{"formula": "Cu₃Au₈Al₂", "sg": "C2/m", "xc": "DFT (r2SCAN)", "ratio of absorption cross-section to particle volume for a small sphere suspended in water at wavelengths of 400 to 700 nm [μm²/μm³]": 20, "ratio of absorption cross-section to particle volume for a small sphere suspended in water at wavelengths of 700 to 1350 nm [μm²/μm³]": 3.6}